Calculated properties

Within r²SCAN with spin–orbit coupling, electrons in MgCdSeS in R3m is found to have a Seebeck coefficient α for a doping density of 1e+18/cm³ at 900 K of -424 uV/K, a Seebeck coefficient α for a doping density of 1e+19/cm³ at 900 K of -233 uV/K and a Seebeck coefficient α for a doping density of 1e+20/cm³ at 900 K of -85 uV/K.

Within DFT (r2SCAN), the 237Np Mössbauer spectrum of UNp2F11 in Ibam is found to have a Np IS vs. NpAl₂ of 15 mm/s.